Simulation summary

crystal	symmetry	case	functional	remark	result
Rb2Ga2As2O	C2/m	-	r²SCAN	-	median photon energy hν for optical transitions 4.688 eV
MgSe$_{4}$TeZn$_{4}$	No. 44	-	r²SCAN	doubtful	harmonic average of the effective mass of holes over crystal directions 0.363 m_0
O$_{34}$RhTa$_{13}$	No. 1	-	r²SCAN+rVV10	-	density 8.85 g/cm^3; formation energy ΔE$_{cp}$ relative to the most competing phases 11 meV atom⁻¹; cohesive energy 7.41 eV per atom
BeHg$_{4}$Se$_{5}$	No. 82	biaxially strained by +1% in the (001) plane	vdW-DF2	-	lowest q = 0 optical phonon frequency ν$_{opt}$ (minus sign if imaginary) 17.02 cm⁻¹
Ta4MoSe10	R3m	-	r²SCAN	-	calculated band gap E$_{g}$ 0.0 eV
BaZnSiO4	P63	-	r²SCAN	without LO-TO splitting	maximum zone-center phonon frequency (no LO-TO splitting) 987 cm⁻¹
InLaNSr$_{2}$	No. 123	-	r²SCAN+rVV10	-	ω$_{p}$ 2.13 eV; rms Fermi velocity ⟨v_F²⟩^(1/2) 3.77 ×10⁵ m/s; bulk resistivity × electron mean free path 45.2 ×10⁻¹⁶ Ω m²; lowest free-carrier plasma energy 2.01 eV; largest principal plasma frequency 2.36 eV; ρ$_{0λ}$ along the best axis 38.2 ×10⁻¹⁶ Ω m²
C$_{6}$Cu$_{3}$FeN$_{6}$	No. 162	-	PBEsol+SOC	-	calculated band gap E$_{g}$ 0.0 eV
CeHf$_{2}$LiN$_{4}$	No. 63	-	r²SCAN	-	nearest-neighbour Li–N distance 1.89 angstrom; nearest-neighbour Hf–N distance 2.14 angstrom; nearest-neighbour Ce–N distance 2.43 angstrom
Rh2ZnGe	Fm-3m	-	r²SCAN	-	net magnetization 0.0 μB/atom
Al$_{6}$AuGe$_{4}$La$_{2}$	No. 166	-	r²SCAN	metallic, and in good metals electrons carry most of the heat	ratio of bulk modulus to shear modulus 1.74; longitudinal sound velocity v$_{L}$ 5.15 km s⁻¹; v$_{t}$ 2.94 km s⁻¹; average sound velocity 3.26 km s⁻¹; T$_{Debye}$ 350 K; κ$_{L}$,min 0.79 W/m·K
La$_{6}$S$_{2}$Se$_{3}$Si	No. 12	-	r²SCAN+rVV10	-	average partial charge on lanthanum by Bader partitioning 1.57 e; average partial charge on silicon by Bader partitioning -1.92 e; average partial charge on selenium by Bader partitioning -1.45 e; average partial charge on sulfur by Bader partitioning -1.57 e